| crystal | symmetry | method | result |
|---|---|---|---|
| Y$_4$PNS$_2$ | No. 10 | BEEF-vdW | volume of the conventional unit cell 160.8 Å³; number of atoms in the cell 8 |
| intermetallic LiTiCoSn | No. 216 | PBEsol | volume of the conventional unit cell (Z = 4) 219.1 Å³; volume per atom 13.69 Å³ |
| Mg2BeS2Se | I4mm | PBEsol | volume of the conventional unit cell 201.4 Å³; number of formula units Z 2 |
| NaCo2Si4 | R-3m | r²SCAN | volume of the conventional unit cell (hexagonal axes) 677.0 Å³; number of atoms in the cell 42 |
| M'-LuTaO4 | P2/c | PBEsol | volume of the conventional unit cell 140.9 Å³; number of atoms in the cell 12 |
| dolomite-type SrSnB$_2$O$_6$ | - | r2SCAN+rVV10 | volume of the conventional unit cell (hexagonal axes) 353.7 Å³; number of atoms in the cell 30 |
| CoSi$_2$ (cobalt disilicide) | No. 64 | SevenNet-0 (machine-learned potential) | volume of the conventional unit cell (Z = 8) 304.5 Å³ |
| lithium lead fluoride (LiPbF$_3$) | No. 161 | r²SCAN | volume of the conventional unit cell (hexagonal axes) 368.1 Å³; number of atoms in the cell 30; volume per atom 12.27 Å³ |
| intermetallic ScAg$_2$ | No. 139 | r2SCAN+D3 | volume of the conventional unit cell (Z = 2) 108.8 Å³; volume per atom 18.14 Å³ |
| radium actinium oxide (Ra$_3$Ac$_2$O$_6$) | No. 164 | r²SCAN | volume of the conventional unit cell 233.4 Å³; number of atoms in the cell 11; volume per atom 21.22 Å³ |
| zirconium titanium silicide (ZrTi$_2$Si$_6$) | No. 21 | r²SCAN | volume of the conventional unit cell (Z = 2) 268.6 Å³; volume per atom 14.92 Å³ |
| hafnium iridium silicide (HfIrSi$_2$) | No. 31 | PBE | volume of the conventional unit cell (Z = 2) 123.1 Å³ |
| Ba8Bi5Se | I-4 | r2SCAN+rVV10 | volume of the conventional unit cell 1154 Å³; number of formula units Z 2 |
| GeBi$_2$Te$_4$ | No. 166 | PET-MAD-S 1.6 (machine-learned potential) | volume of the conventional unit cell (hexagonal axes) 662.8 Å³; number of formula units Z 3 |
| CaFe$_2$As$_2$ (Ca122) | No. 139 | r²SCAN | volume of the conventional unit cell 185.8 Å³; number of atoms in the cell 10 |
| PbGe5 | C2/m | PBE | volume of the conventional unit cell (Z = 4) 641.8 Å³ |